Simulation summary

| Formula | Symmetry | System | Theory | Remark | Result |
|---|---|---|---|---|---|
| CsNdHgSe3 | Cmcm | - | r²SCAN+rVV10 | - | VB1–VB2 splitting 0.04 eV |
| Ce5P4S | Immm | - | DFT (r2SCAN) | - | cerium 5d density of states at the Fermi energy per eV per cerium atom 0.30; cerium 4f density of states at the Fermi energy per eV per cerium atom 0.68; phosphorus 3p density of states at the Fermi energy per eV per phosphorus atom 0.041; sulfur 3p density of states at the Fermi energy per eV per sulfur atom 0.020 |
| Li3PtSc3O8 | R-3m | - | DFT (r2SCAN) | - | electron density-of-states effective mass 1.9 m_0; CB effective density of states at 300 K 6.4e+19 cm^-3; E_CB2 − E_CB1 0.96 eV; hole effective mass mh* 3.5 m_0; mdh* 11 m_0; effective density of states in the valence band at 300 K 9e+20 cm^-3 |
| wurtzite BeO | P63mc | F on O's site next to a vacancy of O | hybrid DFT (HSE06) | F_O–v_O(-2) has rearranged away from the named sites | association energy for F_O[−1] + V_O[−1] -> (F_O–V_O)[−2] (positive = bound) 1.46 eV |